Simulation summary

According to r2SCAN+U and HSE06, orthorhombic MgV4O10 in Amm2 has a highest polar longitudinal frequency of 1121 cm-1.
According to r2SCAN and r2SCAN+rVV10, rhombohedral Ba3SmInS6 in R-3c has a highest polar longitudinal frequency of 305 cm-1.
According to r2SCAN, tetragonal CaAgInF6 in P4_2nm has a highest polar longitudinal frequency of 522 cm-1.
At the r2SCAN and r2SCAN+rVV10 level, orthorhombic Cs2AgI3 in Pnma shows a highest polar longitudinal frequency of 120 cm-1.